Calculated properties

| Formula | Space group | Functional | Result |
|---|---|---|---|
| Cu | Fd-3m, no. 227 | GFN1-xTB (tight binding) | unit-cell volume (24 atoms) 355.4 Å³ |
| C15 PuNi2 | Fd-3m | PBEsol | volume of the unit cell 339.3 Å³; number of atoms in the cell 24 |
| Al5Ga3P7Sb | Cm, no. 8 | PBE+D3(BJ) | unit cell volume 687.4 Å³; number of formula units Z 2 |
| Ca8Mn15SiBP15 | P1 | r2SCAN | unit cell volume 766.4 Å³; number of atoms in the cell 40 |